Simulation summary

tetragonal ThNI in P4/nmm, free holes by HSE06+SOC -> peak thermoelectric power factor per relaxation time at 300 K for a thermopower magnitude of 100 μV/K or more 2.6 ×10¹⁰ W/(m K² s)
MgCdO2 in R3m, Li on Mg's site by r²SCAN with HSE06 band edges (remark: further charges may be stable) -> acceptor level (0/-) above E$_{v}$ 0.78 eV, acceptor level (0/-) below E$_{c}$ 1.40 eV
Ca3Cu2Al4 in C2/m by r2SCAN -> V/N 22 Å3/atom
trigonal SrCaCu$_{2}$As$_{2}$ (strontium calcium copper arsenide) in P-3m1, (10-11) slab, terminated by a half layer of Ca over Cu by r2SCAN -> Δz of surface Ca (positive away from the slab center) -0.42 Å
tetragonal La$_{2}$NiIrB$_{2}$N$_{2}$ in P-4m2, 193Ir Mössbauer spectrum by r2SCAN -> isomer shift (IS) at the Ir site relative to Ir metal 1.05 mm/s
tetragonal Y-Sc-Cu compound YScCu in P4/nmm by PBEsol -> density of states N(E) averaged over approximately E$_{F}$ ± 0.2 eV 1.230 states/eV per atom, shear modulus (VRH average) 21.18 GPa, polycrystalline Young's modulus (Hill) 57.49 GPa, second-order elastic constant C$_{11}$ 82.64 GPa, second-order elastic constant C$_{12}$ 57.91 GPa, second-order elastic constant C$_{13}$ 54.13 GPa
cubic La$_{6}$In$_{2}$O (lanthanum indium oxide) in Fm-3m by r2SCAN -> number of 5d electrons per lanthanum atom in filled states 2.1, centroid of the occupied La 5d PDOS (E$_{F}$ = 0) -1.36 eV, number of 4f electrons per lanthanum atom in filled states 0.1, centroid of the occupied La 4f PDOS (E$_{F}$ = 0) -1.31 eV, number of 5s electrons per indium atom in filled states 1.2, centroid of the occupied In 5s PDOS (E$_{F}$ = 0) -5.29 eV
monoclinic Au$_{3}$SnP$_{7}$ (gold tin phosphide) in P2$_{1}$/m, (100) slab, terminated by Au$_{2}$Sn over 2 P, from the bulk band edges by HSE06 -> conduction band minimum below the vacuum level 4.5 eV
rhombohedral Mg$_{2}$CrTi$_{3}$S$_{8}$ (magnesium chromium titanium sulfide) in R-3m by r²SCAN+SOC -> spin-only magnetisation 0.25 T
monoclinic Sr$_{2}$TiO(PO$_{4}$)$_{2}$ in Cc, H$_{\mathrm{i}}$ defect by r²SCAN with HSE06 band edges (remark: further charges may be stable) -> ZPL (h⁺ capture at q = 0) 3.45 eV, E$_{rel}$ (h⁺ capture at q = 0) 1.01 eV, mean energy of the phonons coupled to hole capture by a centre of charge 0 89 meV, lower bound on the Huang–Rhys factor S for hole capture in charge state 0 11.3, classical hole capture barrier from the configuration coordinate diagram (initial charge 0) 1.47 eV, peak emission energy E$_{em}$ for hole capture at charge 0 (if radiative) 2.44 eV
monoclinic ZnBeTe$_{2}$ (zinc beryllium telluride) in Cm by r²SCAN+rVV10 and r²SCAN (remark: signs depend on the cell's orientation) -> piezoelectric strain constant d11 1.0 pC/N, piezoelectric strain constant d12 -0.5 pC/N, piezoelectric strain constant d13 0.2 pC/N, piezoelectric strain constant d15 2.6 pC/N, piezoelectric strain constant d24 -0.1 pC/N, piezoelectric strain constant d26 -1.6 pC/N
cubic Ti$_{6}$PdGe (titanium palladium germanide) in Pm-3 by r2SCAN -> mean combined spin moment of each Ti atom and the polarization it induces 0.09 μB
LuSi on Si(110), with segregated Ag by r2SCAN -> interface energy per unit area 0.87 J m-2
triclinic Cr$_{2}$SnV$_{3}$(PO$_{4}$)$_{6}$ in P1 by r²SCAN+U -> plasma frequency ω$_{p}$ 0.20 eV, rms Fermi velocity ⟨v_F²⟩^(1/2) 0.24 ×10⁵ m/s, ρλ 326 ×10⁻¹⁶ Ω m², lowest free-carrier plasma energy 0.10 eV, highest plasma frequency ω$_{p}$ in any direction 0.30 eV, ρλ along the most favorable axis 147 ×10⁻¹⁶ Ω m²
LaScO$_{3}$(100)–Rh(111) interface by r²SCAN+rVV10 (remark: this method failed a lab check: a work of adhesion's change between two substrates) -> work of separation (WoS) 1.61 J m-2, work of adhesion W$_{ad}$ (at most 2γ_metal) 1.61 J m-2, equilibrium contact angle 113 degrees
hexagonal La$_{3}$TiAs$_{5}$ (lanthanum titanium arsenide) in P6$_{3}$/mcm by r²SCAN+SOC (remark: The undoped crystal's own electrons and holes change the coefficient by 10 μV/K or more up to 10²¹ per cm³ at 300 K, up to 10²¹ at 600 K and up to 10²¹ at 900 K, and the second set's often at heavier doping and lower temperature too. Those values hang on the overlap, and on giving electrons and holes the same relaxation time. r2SCAN can close a real gap. HSE06 gives these bands no gap) -> intrinsic carrier concentration at 300 K 1.7e+21 per cm³, intrinsic carrier concentration at 600 K 1.7e+21 per cm³, intrinsic carrier concentration at 900 K 1.8e+21 per cm³